[HSE06 + SOC] MgAl2Te2Se2 in C2, monoclinic, electron transport: highest power factor normalised by the relaxation time at 300 K with a Seebeck coefficient of magnitude no less than 100 microvolts per K = 2.4 ×10¹⁰ W/(m K² s), highest power factor normalised by the relaxation time at 600 K with a Seebeck coefficient of magnitude no less than 100 microvolts per K = 8.4 ×10¹⁰ W/(m K² s), highest power factor normalised by the relaxation time at 900 K with a Seebeck coefficient of magnitude no less than 100 microvolts per K = 40 ×10¹⁰ W/(m K² s)
[r2SCAN + SOC] CuAu-I-type GaSb0.5As0.5, p-type transport (remark: The undoped crystal's own electrons and holes change the coefficient by 10 μV/K or more up to 10¹⁹ per cm³ at 600 K and up to 10¹⁹ at 900 K, and the second set's often at heavier doping and lower temperature too. Those values, of which some even have their sign reversed, hang on the gap, and on giving electrons and holes the same relaxation time. r2SCAN usually makes a gap too narrow. HSE06 gives these bands a gap of 0.47 eV): peak relaxation-time-normalized power factor at 300 K = 4.9 ×10¹⁰ W/(m K² s), peak relaxation-time-normalized power factor at 600 K = 19 ×10¹⁰ W/(m K² s), peak relaxation-time-normalized power factor at 900 K = 41 ×10¹⁰ W/(m K² s)